DFT results

1. Ca3Ge4 in P63/m, Ga on Ge's site, site 6h at 0.37 0.06 0.25, in the growth that favours it most: r²SCAN with HSE06 band edges formation energy with Fermi level in mid gap 0.38 eV
2. galena (PbS) in Fm-3m, Pb vacancy, in the growth that favours it most: r²SCAN+rVV10 with HSE06 band edges formation energy with Fermi level in mid gap -0.04 eV
3. NaPO3 in P-1, Cl on O's site, site 2i at 0.13 0.73 0.51, in the growth that favours it most: r²SCAN with HSE06 band edges formation energy with Fermi level in mid gap 1.70 eV
4. Mg2ZnS3 in Cc, #9, antisite Mg on the Zn sublattice, growth conditions giving the lowest defect formation energy: r²SCAN with HSE06 band edges formation energy with Fermi level in mid gap 0.01 eV
5. HgCd2Te3 in Cmc21, N on Te's site, site 8b at 0.17 0.33 0.87, in the growth that favours it most: r²SCAN+rVV10 with HSE06 band edges formation energy with Fermi level in mid gap 3.66 eV
6. ErMoO4F in P2_1/c, #14, S substitutional on F, growth conditions giving the lowest defect formation energy: r²SCAN with HSE06 band edges (remark: further charges may be stable) formation energy with Fermi level in mid gap 2.11 eV
7. Li2MgSi in P-43m, #215, Mg interstitial, growth conditions giving the lowest defect formation energy: r²SCAN with HSE06 band edges (remark: further charges may be stable) formation energy with Fermi level in mid gap 2.51 eV
8. BaAgAs in P6_3/mmc, #194, Ni substitutional on Ag, growth conditions giving the lowest defect formation energy: r²SCAN+rVV10 with HSE06 band edges formation energy with Fermi level in mid gap 0.34 eV
9. K3B6O10Br in R3m, Se on Br's site, in the growth that favours it most: r²SCAN with HSE06 band edges formation energy with Fermi level in mid gap 0.79 eV
10. ordered GaAs0.875P0.125 in F-43m, #216, C substitutional on P, growth conditions giving the lowest defect formation energy: r²SCAN with HSE06 band edges formation energy with Fermi level in mid gap 1.50 eV
11. 8H-SiC, H interstitial defect, growth conditions giving the lowest defect formation energy: r²SCAN with HSE06 band edges formation energy with Fermi level in mid gap 2.62 eV
12. ordered Mg0.5Zn0.5Se in Cm, #8, antisite Zn on the Se sublattice, Wyckoff site 2a, (x, y, z) = (0.93, 0, 0.32), atomic chemical potentials minimizing the defect formation energy: r²SCAN+rVV10 with HSE06 band edges (remark: further charges may be stable) formation energy with Fermi level in mid gap 2.72 eV